r2SCAN predicts that Mn$_3$PdS$_6$ [R$\bar{3}$, #148] has a unit cell volume (hexagonal axes, Z = 3) of 539.1 Å³.